Task: estimate the revPBE result for Si4Ge3C (P-43m).
Answer: cell volume 151.0 Å³ and number of atoms in the cell 8

Task: estimate the r2SCAN+rVV10 result for Bi2MnO3F3 (Cc).
Answer: cell volume (Z = 4) 476.6 Å³

Q: What does MACE-MPA-0 (machine-learned potential) give for Cr3Pb (Pm-3n)?
A: The cell volume (Z = 2) is 118.9 Å³ and the volume per atom is 14.86 Å³.

Q: What does r2SCAN give for rock-salt ZrSe (Fm-3m)?
A: The cell volume (8 atoms) is 164.0 Å³.

Task: estimate the r2SCAN result for Fe4Al3Si (P4/mmm).
Answer: cell volume 94.88 Å³ and number of atoms in the cell 8

Q: What does r2SCAN+D3(BJ) give for NbTi2SiC4 (P3m1)?
A: The cell volume is 100.0 Å³, the number of atoms in the cell is 8 and the volume per atom is 12.50 Å³.

Q: What does HSE06 give for CaNi4S2O6 (P-3m1)?
A: The cell volume (13 atoms) is 164.1 Å³ and the volume per atom is 12.62 Å³.

Q: What does r2SCAN give for LaCrSe3 (Pnma)?
A: The cell volume (Z = 4) is 456.2 Å³ and the volume per atom is 22.81 Å³.

Task: estimate the r2SCAN result for Li2PbZrF8 (I-4).
Answer: cell volume (24 atoms) 299.5 Å³

Task: estimate the r2SCAN+U result for MgMo2O7 (P21/c).
Answer: cell volume (40 atoms) 633.6 Å³

Q: What does r2SCAN give for In2Ga5P7 (I-4m2)?
A: The cell volume (Z = 2) is 608.7 Å³.

Q: What does MS-PBEl give for ordered Mg0.5Zn0.5KF3 (Fm-3m)?
A: The cell volume is 549.2 Å³, the number of atoms in the cell is 40 and the volume per atom is 13.73 Å³.